{"formula": "RaCo2F6", "sg": "P-31m", "xc": "r²SCAN+U", "μ_Co [μB]": 2.65, "μ_F [μB]": 0.05}
{"formula": "Fe2P2O7", "sg": "No. 14", "case": "temperature: 300 K", "xc": "r²SCAN+U", "phonon thermal conductivity along the a axis [W m-1 K-1]": 1.6, "lattice thermal conductivity along the b axis [W m-1 K-1]": 2.1}
{"formula": "ordered Ba0.5Sr0.5Te2", "sg": "No. 125", "xc": "r²SCAN+rVV10", "Te–Te nearest-neighbor distance [Å]": 2.79, "minimum Sr–Te interatomic distance [Å]": 3.44, "minimum Ba–Te interatomic distance [Å]": 3.57}
{"formula": "LiYbCu2P2", "sg": "No. 164", "xc": "r2SCAN", "electric field gradient V_zz at Li [×10²¹ V/m²]": 0.02, "electric field gradient V_zz at Cu [×10²¹ V/m²]": 2.96, "η_Q(Cu)": 0.00, "Cu quadrupolar coupling magnitude [MHz]": 15.8, "maximum copper nuclear quadrupole resonance (NQR) frequency [MHz]": 7.89, "electric field gradient V_zz at P [×10²¹ V/m²]": 0.48}
{"formula": "GaNb(PO4)2(SO4)", "sg": "No. 9", "xc": "r2SCAN", "electron density-of-states effective mass [m₀]": 5.3, "N_c at 300 K [per cm³]": 3e+20, "energy distance from the lowest conduction band to the next [eV]": 0.05, "m_h [m₀]": 5.4, "valence-band density-of-states effective mass [m₀]": 7.6, "effective DOS N_v (T = 300 K) [per cm³]": 5.3e+20}
{"formula": "K4GeSe4", "sg": "No. 218", "case": "bromine substitutional on selenium (Br(Se)), Wyckoff site 24i, x = 0.1, y = 0.35, z = 0.61", "xc": "HSE06", "ε(0/+1) − E_v [eV]": 1.82, "E_c − ε(0/+1) [eV]": 1.42, "ε(-1/0) − E_v [eV]": 2.28, "E_c − ε(-1/0) [eV]": 0.95}
{"formula": "TiSi2(111) [Fddd]/KMgF3(100)", "xc": "r²SCAN+rVV10", "remark": "this method failed a lab check: work of separation", "ideal work of separation [J/m²]": 0.317}
{"formula": "TiCu3S4", "sg": "No. 215", "case": "selenium substitutional on sulfur (Se(S)), 1-in-16 replacement", "xc": "r2SCAN", "mean density of states in a window of roughly ±0.4 eV centred on E_F [states/eV per atom]": 0.711}
{"formula": "Pt4NiAg", "sg": "No. 123", "case": "(101) slab, film thickness 10.7 Å", "xc": "PBEsol+DMFT", "long-time d-shell moment in the paramagnet (maximum over sites) [μB]": 0.763, "instantaneous d-shell moment (maximum over sites) [μB]": 1.081}
{"formula": "TiVSn2S8", "sg": "P-3m1", "case": "-1.2% biaxial strain in the (0001) plane", "xc": "r²SCAN+D3(BJ)", "mean density of states in a window of roughly ±0.4 eV centred on E_F [states/eV per atom]": 0.237, "degree of spin polarisation around E_F [%]": 72.20, "maximum local spin moment [μB]": 1.281}
{"formula": "Ca5NbO6", "sg": "No. 12", "case": "uniaxially strained by +2.4% along [100], zero transverse strain", "xc": "PET-OMat-S (machine-learned potential)", "elastic strain energy [meV atom⁻¹]": 4.919, "σ (uniaxial, tension positive) [GPa]": 4.657}
{"formula": "CsEr5S8", "sg": "C2/m", "xc": "r²SCAN+rVV10", "hole effective mass along b [m₀]": 0.94, "hole effective mass perpendicular to the bc plane [m₀]": 1.0, "hole effective mass along [001] [m₀]": 3.3}
{"formula": "BaPdRhO6", "sg": "P312", "xc": "r2SCAN", "elastic constant C11 [GPa]": 172, "elastic constant C12 [GPa]": 93.6, "elastic constant C13 [GPa]": 62.9, "elastic constant C33 [GPa]": 112, "elastic constant C44 [GPa]": 33.6, "elastic constant C15 [GPa]": -13.1}
{"formula": "PbY2Br2", "sg": "No. 166", "xc": "HSE06", "calculated smallest direct gap [eV]": 0.97, "bandgap calculated with spin–orbit coupling (SOC) [eV]": 0.00}
{"formula": "Ca2FeAlO5", "sg": "No. 62", "xc": "r²SCAN+U", "energy above hull (E_hull) [meV atom⁻¹]": 12, "mass density [g/cm³]": 3.85, "measured": "Ca2FeAlO5 (orthorhombic, Ima2): density = 3732 kg/m³ (X-ray density)"}
{"formula": "Rb3Zn2VF9", "sg": "No. 164", "xc": "r²SCAN+U", "electric field gradient V_zz at Zn [×10²¹ V/m²]": 0.043, "η_Q(Zn)": 0.00, "Zn quadrupolar coupling magnitude [MHz]": 0.126, "maximum zinc nuclear quadrupole resonance (NQR) frequency [MHz]": 0.038, "electric field gradient V_zz at V [×10²¹ V/m²]": -0.021, "η_Q(V)": 0.00}